First-principles data

Task: estimate the rev-vdW-DF2 result for MoReSe4 [P-6m2].
Answer: volume of the conventional unit cell (Z = 1) 121.7 Å³

Task: estimate the HISS result for Zn2CuMo [P4/mmm].
Answer: volume of the conventional unit cell 54.54 Å³, number of atoms in the cell 4 and volume per atom 13.64 Å³

Task: estimate the r2SCAN+rVV10 result for 1T-palladium diselenide.
Answer: volume of the conventional unit cell (Z = 1) 59.62 Å³

Q: What does MACE-MPA-0 (machine-learned potential) give for AgTbS2 [R-3m]?
A: The volume of the conventional unit cell (hexagonal axes) is 261.4 Å³, the number of formula units Z is 3 and the volume per atom is 21.79 Å³.

Task: estimate the DFT-PBEsol result for CdNi6Nb [P4/mmm].
Answer: volume of the conventional unit cell (8 atoms) 96.66 Å³ and volume per atom 12.08 Å³

Task: estimate the DFT-PBEsol result for BaPb4Se5 [Immm].
Answer: volume of the conventional unit cell (20 atoms) 594.7 Å³

Task: estimate the DFT-PBEsol result for Li2SiSe2S [Cmc2_1].
Answer: volume of the conventional unit cell (24 atoms) 513.5 Å³

Task: estimate the r2SCAN+SOC result for Ag2CdPbS4 [I-42m].
Answer: volume of the conventional unit cell 404.5 Å³ and number of formula units Z 2

Task: estimate the DFT (r2SCAN) result for CsCl-type iron monoaluminide.
Answer: volume of the conventional unit cell (2 atoms) 23.13 Å³

Q: What does PET-OMat-S (machine-learned potential) give for NiPtPdMn [Pmmm]?
A: The volume of the conventional unit cell is 55.51 Å³, the number of formula units Z is 1 and the volume per atom is 13.88 Å³.

Task: estimate the r2SCAN+rVV10 result for magnesium indium oxide (MgIn2O4) [Imma].
Answer: volume of the conventional unit cell 348.0 Å³, number of atoms in the cell 28 and volume per atom 12.43 Å³

Q: What does PET-MAD-S 1.6 (machine-learned potential) give for MoVN2 [P-6m2]?
A: The volume of the conventional unit cell is 74.56 Å³, the number of formula units Z is 2 and the volume per atom is 9.320 Å³.

Task: estimate the DFT-PBEsol result for Hg3Mg2SSe4 [R3m].
Answer: volume of the conventional unit cell (hexagonal axes) 814.9 Å³, number of formula units Z 3 and volume per atom 27.16 Å³

Task: estimate the DFT-PBEsol result for BiSrBaAsO6 [R3].
Answer: volume of the conventional unit cell (hexagonal axes) 419.4 Å³, number of formula units Z 3 and volume per atom 13.98 Å³

Task: estimate the SG4 result for Rb2AsSnH [P2_1/m].
Answer: volume of the conventional unit cell 310.1 Å³, number of atoms in the cell 10 and volume per atom 31.01 Å³

Q: What does DFT-PBEsol give for AlRu5Nb4 [P4/mmm]?
A: The volume of the conventional unit cell is 150.2 Å³ and the number of formula units Z is 1.

Task: estimate the r2SCAN0 result for AlLaF6 [R-3m].
Answer: volume of the conventional unit cell (hexagonal axes, 24 atoms) 272.2 Å³

Q: What does DFT (r2SCAN) give for TaBa2O4 [Pnma]?
A: The volume of the conventional unit cell (Z = 4) is 542.1 Å³.

Q: What does DFT (r2SCAN) give for ReBeN2 [P6_3mc]?
A: The volume of the conventional unit cell (Z = 2) is 69.76 Å³ and the volume per atom is 8.720 Å³.

Q: What does DFT-PBE give for RbK3H4 [Pm-3m]?
A: The volume of the conventional unit cell (8 atoms) is 195.7 Å³.

Task: estimate the DFT-PBE result for Li2KBP2 [I4/mmm].
Answer: volume of the conventional unit cell (Z = 2) 248.0 Å³

Q: What does PET-OMAD-S (machine-learned potential) give for AuAsO2 [R-3m]?
A: The volume of the conventional unit cell (hexagonal axes, Z = 3) is 171.2 Å³ and the volume per atom is 14.26 Å³.

Task: estimate the DFT-PBEsol result for antiperovskite AlLa3N [Pm-3m].
Answer: volume of the conventional unit cell 127.0 Å³ and number of atoms in the cell 5

Task: estimate the r2SCAN+D4 result for LiSbS2 [C2/m].
Answer: volume of the conventional unit cell (Z = 4) 352.6 Å³ and volume per atom 22.04 Å³